compound, symmetry, functional, remark, result
"a-Si–C–N (28 at.% Si, 54 at.% C and 18 at.% N, ρ = 2.683 g/cm³)", -, r2SCAN+rVV10, a learned potential made the glass, modulus of elasticity 272.126 GPa; mean coordination number 3.435; average bond length 1.705 Å; energy of formation ΔEf 0.024 eV per atom; P -4.006 GPa
"a-Si–B–C (59 at.% Si, 23 at.% B and 18 at.% C, ρ = 2.551 g/cm³)", -, r2SCAN+rVV10, a learned potential made the glass, modulus of elasticity 169 GPa; average bond length 2.065 Å; energy of formation ΔEf 0.291 eV per atom; P -0.95 GPa
tetragonal Sr₅Cd₃Sb₃F₇, P4/nmm, r2SCAN+rVV10, -, modulus of elasticity 76 GPa
"a-Si–C–N (39 at.% Si, 48 at.% C and 13 at.% N, ρ = 2.506 g/cm³)", -, r2SCAN+rVV10, a learned potential made the glass, modulus of elasticity 203.699 GPa; mean coordination number 3.510; average bond length 1.811 Å; energy of formation ΔEf 0.173 eV per atom; P -5.259 GPa
a-Si₀.₇N₀.₁₃O₀.₀₉H₀.₀₈ (ρ = 2.172 g/cm³), -, r2SCAN+rVV10, a learned potential made the glass, modulus of elasticity 94.553 GPa; mean coordination number 3.631; average bond length 2.160 Å; energy of formation ΔEf -0.376 eV per atom; P -2.765 GPa
"a-Si-H (33 at.% H, balance Si, ρ = 1.923 g/cm³)", -, r2SCAN+rVV10, a learned potential made the glass, modulus of elasticity 64.742 GPa; mean coordination number 4.000; average bond length 2.352 Å; energy of formation ΔEf 0.196 eV per atom; P 0.516 GPa